First-principles data

Crystal, Symmetry, System, Theory, Calculated E_gap [eV]
GaIn3B2P6, P3m1, in the In3GaB2As6 lattice, r2SCAN+D3(BJ), 0.00